First-principles data

Crystal & Symmetry & Method & Remark & Result \\
\hline
Ba$_{8}$Sb$_{10}$O$_{27}$ & R$\bar{3}$ & DFT-r2SCAN & - & enthalpy of formation -1.99 eV atom⁻¹ \\
Y$_{2}$IrZn & Amm2 & DFT-r2SCAN & - & enthalpy of formation -0.66 eV atom⁻¹ \\
magnesium dodecaboride (MgB$_{12}$) & Fm$\bar{3}$m & DFT-r2SCAN & - & average volume per atom 7.9 Å^3/atom \\
amorphous B58Si20Al16P6 oxide & - & r2SCAN+rVV10 & a learned potential made the glass & density 2.093 g/cm^3; Young's modulus 44.148 GPa; cation coordination number (mean) 3.453; bond length (mean) 1.509 Å; formation energy E$_{f}$ -2.700 eV atom⁻¹ \\